Task: estimate the r²SCAN result for the 151Eu Mössbauer parameters of Eu2RhPdGa4 (space group #38).
Answer: mean isomer shift against EuF3 -7.5 mm/s